Calculated properties

Task: estimate the r2SCAN+rVV10 result for Fr2SeBr4Cl2 (space group I4/mmm).
Answer: conventional cell volume (Z = 2) 608.0 Å³ and volume per atom 33.78 Å³

Task: estimate the r²SCAN result for MnIr3 (space group Pm-3m).
Answer: volume of the conventional unit cell (4 atoms) 55.47 Å³

Q: What does SevenNet-l3i5 (machine-learned potential) give for FeSi-type RuSi?
A: The cell volume (Z = 4) is 107.3 Å³.

Task: estimate the Stillinger-Weber (force field) result for CdHgZnS3 (space group Cm).
Answer: cell volume V (Z = 2) 277.3 Å³ and volume per atom 23.11 Å³

Task: estimate the r²SCAN result for CsRbNa2H4 (space group P4mm).
Answer: volume of the unit cell 172.6 Å³, number of formula units Z 1 and volume per atom 21.57 Å³

Q: What does HSE06+D3 give for Na2CdSnTe4 (space group I-42m)?
A: The cell volume (16 atoms) is 573.3 Å³.

Task: estimate the EAM (force field) result for TiPt2Al (space group P4/mmm) (remark: doubtful: it relaxed to a cell whose proportions differ from the given one's by over 8%).
Answer: unit cell volume 62.24 Å³ and number of atoms in the cell 4

Task: estimate the r²SCAN result for elpasolite Cs2NaLaI6.
Answer: volume of the unit cell 1960 Å³ and number of atoms in the cell 40

Task: estimate the HSE result for CsBiF4 (space group P6_3/mmc).
Answer: unit cell volume (Z = 2) 240.5 Å³ and volume per atom 20.04 Å³

Q: What does GGA-PBE give for Hf4Ni3P8 (space group P-4m2)?
A: The cell volume V (Z = 1) is 223.9 Å³.

Task: estimate the r2SCAN+rVV10 result for Sc2CoP (space group Amm2).
Answer: conventional cell volume 130.4 Å³ and number of atoms in the cell 8

Q: What does r2SCAN+rVV10 give for KPtH2Cl8 (space group P-1)?
A: The unit-cell volume (12 atoms) is 278.8 Å³.

Task: estimate the SevenNet-0 (machine-learned potential) result for SnGeC8 (space group R3m).
Answer: unit cell volume (hexagonal axes) 241.4 Å³ and number of atoms in the cell 30

Task: estimate the PET-OMat (a learned potential that was trained on PBE), at its own relaxed structure and not DFT's result for UAs2 (space group P4/nmm).
Answer: cell volume V (Z = 2) 127.1 Å³

Task: estimate the TM result for ThRhAs (space group F-43m).
Answer: unit cell volume 268.1 Å³, number of formula units Z 4 and volume per atom 22.34 Å³

Q: What does r2SCAN+rVV10 give for C26H20B2F8N8Pd (space group P-1)?
A: The unit-cell volume is 629.2 Å³, the number of atoms in the cell is 65 and the volume per atom is 9.680 Å³.

Q: What does GGA-PBE give for SnO2 (space group C2/c)?
A: The volume of the unit cell is 403.5 Å³, the number of atoms in the cell is 24 and the volume per atom is 16.81 Å³.

Q: What does GGA-PBEsol give for Na5Sr2Bi3 (space group I4/mmm)?
A: The unit cell volume is 689.6 Å³ and the number of atoms in the cell is 20.

Task: estimate the rev-vdW-DF2 result for MnTe4 (space group P4/mcc) (remark: not the ground state).
Answer: volume of the unit cell (10 atoms) 281.1 Å³

Q: What does GGA-PBEsol give for Nb4VC3 (space group P6_3/mmc)?
A: The conventional cell volume is 201.4 Å³ and the number of atoms in the cell is 16.

Q: What does GGA-PBEsol give for In2GaAlSe6 (space group C2/c)?
A: The unit cell volume (40 atoms) is 1026 Å³ and the volume per atom is 25.65 Å³.

Q: What does GGA-PBEsol give for Li3LaBi2 (space group P-3m1)?
A: The cell volume (Z = 1) is 142.0 Å³ and the volume per atom is 23.67 Å³.

Q: What does PET-OMat-S (machine-learned potential) give for TiTa (space group Imma)?
A: The unit cell volume (8 atoms) is 141.6 Å³.

Q: What does RPBE give for MnAl (space group Pm-3m) (remark: not the ground state)?
A: The unit-cell volume is 27.87 Å³ and the number of formula units Z is 1.

Task: estimate the PET-OMAD-S+D3(BJ) (machine-learned potential) result for ZrTiCl8 (space group P2).
Answer: conventional cell volume 243.4 Å³, number of formula units Z 1 and volume per atom 24.34 Å³

Q: What does r²SCAN give for In5SbAs4 (space group I4/mmm)?
A: The unit cell volume is 481.4 Å³ and the number of atoms in the cell is 20.

Task: estimate the SevenNet-0 (machine-learned potential) result for Au3POSe3 (space group Cm).
Answer: cell volume V (16 atoms) 415.4 Å³ and volume per atom 25.96 Å³

Task: estimate the GGA-PBEsol result for Mo2TcGe (space group P42/mmc).
Answer: unit-cell volume (8 atoms) 116.1 Å³

Q: What does GGA-PBEsol give for CsCl-type NiGa?
A: The unit cell volume (2 atoms) is 23.94 Å³.

Task: estimate the r2SCAN+rVV10 result for CsBe3SeI5 (space group C2).
Answer: unit cell volume 1325 Å³ and number of atoms in the cell 40

Q: What does rev-vdW-DF2 give for Ta2Nb2SeS11 (space group Pm)?
A: The unit cell volume (16 atoms) is 301.2 Å³ and the volume per atom is 18.83 Å³.

Q: What does r²SCAN give for ScHf2Ni9 (space group P4/mmm)?
A: The cell volume V is 150.0 Å³, the number of atoms in the cell is 12 and the volume per atom is 12.50 Å³.